{"formula": "Au2BaO4", "sg": "I4_1/a, #88", "xc": "r²SCAN + SOC", "remark": "The holes are so heavy that they may hop rather than move in bands, which the calculation assumes", "intrinsic carrier concentration at 900 K [per cm³]": 3e+16}
{"formula": "AgAlSnS4", "sg": "Imma", "xc": "r²SCAN + SOC", "remark": "The undoped crystal's own electrons and holes change the coefficient by 10 μV/K or more up to 10¹⁹ per cm³ at 900 K, and the second set's often at heavier doping and lower temperature too. Those values hang on the gap, and on giving electrons and holes the same relaxation time. r2SCAN usually makes a gap too narrow. HSE06 gives these bands a gap of 1.41 eV", "intrinsic carrier concentration at 600 K [per cm³]": 1.8e+16, "intrinsic carrier concentration at 900 K [per cm³]": 6.2e+17}
{"formula": "HfBa2Te2S2", "sg": "I4/mmm, #139", "xc": "HSE06 + SOC", "intrinsic carrier concentration at room temperature [per cm³]": 2.2e+14, "intrinsic carrier concentration at 600 K [per cm³]": 1.4e+17, "intrinsic carrier concentration at 900 K [per cm³]": 1.7e+18}
{"formula": "silver thioarsenate (Ag3AsS4)", "sg": "P-43n, #218", "xc": "r²SCAN + SOC", "remark": "The undoped crystal's own electrons and holes change the coefficient by 10 μV/K or more up to 10¹⁸ per cm³ at 600 K and up to 10¹⁹ at 900 K, and the second set's often at heavier doping and lower temperature too. Those values, of which some even have their sign reversed, hang on the gap, and on giving electrons and holes the same relaxation time. r2SCAN usually makes a gap too narrow. HSE06 gives these bands a gap of 1.38 eV", "intrinsic carrier concentration at 600 K [per cm³]": 8.6e+16, "intrinsic carrier concentration at 900 K [per cm³]": 1.6e+18}
{"formula": "chalcopyrite cadmium silicon arsenide", "xc": "r²SCAN + SOC", "intrinsic carrier concentration at 600 K [per cm³]": 2.4e+14, "intrinsic carrier concentration at 900 K [per cm³]": 2.1e+16}
{"formula": "MgCaSrAsP", "sg": "Cmc2_1, #36", "xc": "r²SCAN + SOC", "intrinsic carrier concentration at 900 K [per cm³]": 7.5e+15}
{"formula": "alpha-NaFeO2-type BiKSe2", "xc": "HSE06 + SOC", "intrinsic carrier concentration at 900 K [per cm³]": 1.6e+17}
{"formula": "Al6Ge5", "sg": "R-3c", "xc": "HSE06 + SOC", "intrinsic carrier concentration at 600 K [per cm³]": 4.1e+16, "intrinsic carrier concentration at 900 K [per cm³]": 1.1e+18}
{"formula": "CdGa4As4Se", "sg": "R3m", "xc": "HSE06 + SOC", "intrinsic carrier concentration at 600 K [per cm³]": 2.5e+14, "intrinsic carrier concentration at 900 K [per cm³]": 1.6e+16}
{"formula": "TeSe2", "sg": "R-3m", "xc": "HSE06 + SOC", "intrinsic carrier concentration at room temperature [per cm³]": 4.7e+16, "intrinsic carrier concentration at 600 K [per cm³]": 1.7e+18, "intrinsic carrier concentration at 900 K [per cm³]": 8.3e+18}
{"formula": "Zr2InC MAX phase", "sg": "P63/mmc", "xc": "r²SCAN + SOC", "remark": "The undoped crystal's own electrons and holes change the coefficient by 10 μV/K or more up to 10²¹ per cm³ at 300 K, up to 10²¹ at 600 K and up to 10²¹ at 900 K, and the second set's often at heavier doping and lower temperature too. Those values hang on the overlap, and on giving electrons and holes the same relaxation time. r2SCAN can close a real gap. HSE06 gives these bands no gap", "intrinsic carrier concentration at room temperature [per cm³]": 8.1e+21, "intrinsic carrier concentration at 600 K [per cm³]": 8.1e+21, "intrinsic carrier concentration at 900 K [per cm³]": 8.1e+21}
{"formula": "stannite GaZn2CuSe4", "xc": "r²SCAN + SOC", "remark": "The undoped crystal's own electrons and holes change the coefficient by 10 μV/K or more up to 10¹⁸ per cm³ at 900 K, and the second set's often at heavier doping and lower temperature too. Those values hang on the gap, and on giving electrons and holes the same relaxation time. r2SCAN usually makes a gap too narrow. HSE06 gives these bands a gap of 1.73 eV", "intrinsic carrier concentration at 600 K [per cm³]": 1.1e+15, "intrinsic carrier concentration at 900 K [per cm³]": 6.2e+16}
{"formula": "orthorhombic Ga2Se3", "sg": "Imm2", "xc": "HSE06 + SOC", "intrinsic carrier concentration at 900 K [per cm³]": 1.7e+15}
{"formula": "CuAu-I-type GaSb0.5As0.5", "xc": "r²SCAN + SOC", "remark": "The undoped crystal's own electrons and holes change the coefficient by 10 μV/K or more up to 10¹⁹ per cm³ at 600 K and up to 10¹⁹ at 900 K, and the second set's often at heavier doping and lower temperature too. Those values, of which some even have their sign reversed, hang on the gap, and on giving electrons and holes the same relaxation time. r2SCAN usually makes a gap too narrow. HSE06 gives these bands a gap of 0.47 eV", "intrinsic carrier concentration at room temperature [per cm³]": 3.7e+16, "intrinsic carrier concentration at 600 K [per cm³]": 1e+18, "intrinsic carrier concentration at 900 K [per cm³]": 5e+18}
{"formula": "ordered Hg0.25Zn0.75Se", "sg": "Pmn2_1, #31", "xc": "r²SCAN + SOC", "intrinsic carrier concentration at 600 K [per cm³]": 4e+14, "intrinsic carrier concentration at 900 K [per cm³]": 2.6e+16}
{"formula": "Sr4BiAsO", "sg": "I4mm", "xc": "HSE06 + SOC", "intrinsic carrier concentration at 600 K [per cm³]": 1.8e+14, "intrinsic carrier concentration at 900 K [per cm³]": 1.9e+16}
{"formula": "HfGeTe4", "sg": "Cmc2_1, #36", "xc": "HSE06 + SOC", "intrinsic carrier concentration at room temperature [per cm³]": 3.9e+13, "intrinsic carrier concentration at 600 K [per cm³]": 7.1e+16, "intrinsic carrier concentration at 900 K [per cm³]": 1.3e+18}
{"formula": "Ga2MgTe4", "sg": "I-4, #82", "xc": "HSE06 + SOC", "intrinsic carrier concentration at 900 K [per cm³]": 5.7e+14}
{"formula": "Ga3CuAs2Te2", "sg": "P-4m2, #115", "xc": "HSE06 + SOC", "intrinsic carrier concentration at 600 K [per cm³]": 5.2e+15, "intrinsic carrier concentration at 900 K [per cm³]": 1.8e+17}
{"formula": "BaAs2", "sg": "Pc, #7", "xc": "HSE06 + SOC", "intrinsic carrier concentration at 600 K [per cm³]": 5.5e+16, "intrinsic carrier concentration at 900 K [per cm³]": 1.5e+18}
{"formula": "Cu2CdSnTe4", "sg": "I-42m", "xc": "r²SCAN + SOC", "remark": "The undoped crystal's own electrons and holes change the coefficient by 10 μV/K or more up to 10¹⁹ per cm³ at 300 K, up to 10²⁰ at 600 K and up to 10²⁰ at 900 K, and the second set's often at heavier doping and lower temperature too. Those values, of which some even have their sign reversed, hang on the gap, and on giving electrons and holes the same relaxation time. r2SCAN usually makes a gap too narrow. HSE06 gives these bands a gap of 0.51 eV", "intrinsic carrier concentration at room temperature [per cm³]": 2.5e+18, "intrinsic carrier concentration at 600 K [per cm³]": 1.3e+19, "intrinsic carrier concentration at 900 K [per cm³]": 3.2e+19}
{"formula": "Sr6Te3SeS2", "sg": "C2/m, #12", "xc": "r²SCAN + SOC", "intrinsic carrier concentration at 900 K [per cm³]": 7.2e+14}
{"formula": "Sn3PbTe4", "sg": "Cmmm, #65", "xc": "r²SCAN + SOC", "remark": "The undoped crystal's own electrons and holes change the coefficient by 10 μV/K or more up to 10¹⁸ per cm³ at 300 K, up to 10¹⁹ at 600 K and up to 10²⁰ at 900 K, and the second set's often at heavier doping and lower temperature too. Those values hang on the gap, and on giving electrons and holes the same relaxation time. r2SCAN usually makes a gap too narrow. HSE06 gives these bands a gap of 0.05 eV", "intrinsic carrier concentration at room temperature [per cm³]": 1.6e+18, "intrinsic carrier concentration at 600 K [per cm³]": 7.3e+18, "intrinsic carrier concentration at 900 K [per cm³]": 2.2e+19}
{"formula": "Ca2Sn", "sg": "Pnma", "xc": "HSE06 + SOC", "intrinsic carrier concentration at room temperature [per cm³]": 6.1e+15, "intrinsic carrier concentration at 600 K [per cm³]": 8.9e+17, "intrinsic carrier concentration at 900 K [per cm³]": 6.8e+18}